Calculated properties

Task: estimate the PBEsol+DMFT at 600 K with a fixed double counting, paramagnetic result for AlMn₃ (I4/mmm, #139) (double counting: fixed, kelvin: 600).
Answer: Eg (DMFT, paramagnetic) 0.0 eV, largest PM-state long-lived site magnetic moment along one axis calculated with DMFT 2.8 μB and largest equal-time local moment along one axis in DMFT 3.20 μB

Task: estimate the PBEsol+DMFT at 600 K with a fixed double counting, paramagnetic result for NiPd3 (Pm-3m) (double counting: fixed, kelvin: 600).
Answer: Eg (DMFT, paramagnetic) 0.0 eV, largest PM-state long-lived site magnetic moment along one axis calculated with DMFT 0.7 μB and largest equal-time local moment along one axis in DMFT 1.07 μB

Task: estimate the PBEsol+DMFT at 600 K with a fixed double counting, paramagnetic result for CoNiSe₂ (P4̄m2, #115) (double counting: fixed, kelvin: 600).
Answer: Eg (DMFT, paramagnetic) 0.0 eV, DMFT mass enhancement 1.6, electronic specific heat coefficient γ per formula unit from dynamical mean-field theory 24.0 mJ/(mol K²), largest PM-state long-lived site magnetic moment along one axis calculated with DMFT 0.7 μB and largest equal-time local moment along one axis in DMFT 1.64 μB

Task: estimate the PBEsol+DMFT at 600 K, paramagnetic result for CoLi₂O₃ (C2/m, #12) (double counting: following, kelvin: 600).
Answer: Eg (DMFT, paramagnetic) 0.0 eV, largest PM-state long-lived site magnetic moment along one axis calculated with DMFT 1.0 μB and largest equal-time local moment along one axis in DMFT 1.55 μB